{"formula": "VI3", "sg": "C2/m", "xc": "DFT-LDA", "cell volume V [Å³]": 515.5, "number of formula units Z": 4, "volume per atom [Å³]": 32.22}
{"formula": "PbZrO4", "sg": "Cmmm", "xc": "r2SCAN+rVV10", "cell volume V (12 atoms) [Å³]": 160.7, "volume per atom [Å³]": 13.39}
{"formula": "Nb2RuPt3", "sg": "R-3m", "xc": "GGA-PBEsol", "cell volume V (hexagonal axes, Z = 3) [Å³]": 287.4}
{"formula": "Ga3AlAs4", "sg": "Amm2", "xc": "HSE06 hybrid DFT", "cell volume V (16 atoms) [Å³]": 367.1, "volume per atom [Å³]": 22.94}
{"formula": "Sr9O7", "sg": "P-3m1", "xc": "r2SCAN+rVV10", "cell volume V [Å³]": 327.4, "number of atoms in the cell": 16}
{"formula": "ZnB2O4", "sg": "Cccm", "xc": "r2SCAN meta-GGA", "cell volume V [Å³]": 230.8, "number of atoms in the cell": 28}
{"formula": "Rh4GeAs3", "sg": "Pm", "xc": "r2SCAN meta-GGA", "cell volume V [Å³]": 123.5, "number of atoms in the cell": 8, "volume per atom [Å³]": 15.44}
{"formula": "Mn2C", "sg": "Pnnm", "xc": "PET-OMat-S (machine-learned potential)", "cell volume V (6 atoms) [Å³]": 58.15}